DFT results

We ran PBE+U on tetragonal Rb$_3$CrF$_6$ in I4/mmm (remark: another spin order may be lower) and found that its magnetic moment per formula unit is 3.0 μB. When cubic Sr$_2$CrOsO$_6$ in Fm-3m is calculated with r2SCAN meta-GGA, the magnetic moment per formula unit is 0.00 μB. We ran r2SCAN meta-GGA on cubic Ba$_{16}$ScGa$_7$Nb$_8$O$_{48}$ in Fm-3m and found that its net magnetic moment is 0.00 μB per formula unit. We ran r2SCAN+rVV10 on BiI3-type VBr$_3$ (remark: the magnetic order is undecided) and found that its total spin moment is 0.00 μB per formula unit.